[r²SCAN+D3(BJ)-ATM] rhombohedral Ca4ClIP2 (R-3m): conventional cell volume (hexagonal axes) = 649.3 Å³, number of formula units Z = 3
[GGA-PBEsol] Ga3In2As4Sb (Cm): unit cell volume = 517.8 Å³, number of formula units Z = 2
[rev-vdW-DF2] 3R-S2Ta: unit-cell volume (hexagonal axes) = 173.7 Å³, number of formula units Z = 3
[r²SCAN] diopside (CaMgO6Si2): conventional cell volume = 439.6 Å³, number of atoms in the cell = 40
[r²SCAN+rVV10] Cu2Sb2Se5 (C2/m): unit-cell volume (18 atoms) = 441.7 Å³, volume per atom = 24.54 Å³
[HSE12s] tetragonal CrIrTi2 (P4/mmm): volume of the conventional unit cell = 56.08 Å³, number of atoms in the cell = 4
[PW91] TaV2 Laves phase (Fd-3m): conventional cell volume = 363.8 Å³, number of atoms in the cell = 24
[SevenNet-0 (machine-learned potential)] orthorhombic Ag2BaS4Sn (I222): unit cell volume (Z = 2) = 416.8 Å³
[r²SCAN] orthorhombic O7SrTe2 (Imma): unit cell volume (Z = 4) = 553.6 Å³
[PET-OMAD-S (machine-learned potential)] triclinic Ga2Se3TeZn (P1): conventional cell volume (7 atoms) = 175.5 Å³
[r²SCAN] rhombohedral Au2CTa2 (R-3m): unit cell volume (hexagonal axes, 15 atoms) = 230.6 Å³
[r²SCANh] orthorhombic Ba3Cl2Ge (Immm): unit-cell volume (12 atoms) = 440.4 Å³
[r²SCAN] tetragonal Ga2Hf (I4_1/amd): volume of the conventional unit cell = 412.3 Å³, number of atoms in the cell = 24
[HSE06+D3(BJ)] trigonal MoReS3Se (P3m1): cell volume V = 101.0 Å³, number of atoms in the cell = 6
[SevenNet-0 (machine-learned potential)] Heusler MnNi2Ge (Fm-3m): volume of the conventional unit cell (Z = 4) = 194.7 Å³
[PET-OMat-S (machine-learned potential)] KAlSeTe (I212121): cell volume = 543.1 Å³, number of formula units Z = 4
[GGA-PBE] orthorhombic O4SiSn (Ima2): cell volume = 575.9 Å³, number of formula units Z = 4
[r²SCAN+rVV10] trigonal TaTe4Ti (P-3m1): unit cell volume (Z = 1) = 164.0 Å³
[MACE-MPA-0 (machine-learned potential)] In3Al4PAs6 (Cm): cell volume V = 710.7 Å³, number of formula units Z = 2
[r²SCAN+D4] monoclinic O2Zr (P2_1/c): unit cell volume (Z = 4) = 140.6 Å³
[HSE] monoclinic MgSc2Se2Te2 (C2): volume of the unit cell = 470.3 Å³, number of formula units Z = 2
[r²SCAN] monoclinic Nb2O8TiZn (P2): cell volume V (Z = 1) = 132.6 Å³
[r²SCAN] tetragonal Ge (I4_1/amd): unit-cell volume = 91.38 Å³, number of atoms in the cell = 4
[r²SCAN] tetragonal KNaO4PTl (I-4): cell volume = 253.8 Å³, number of formula units Z = 2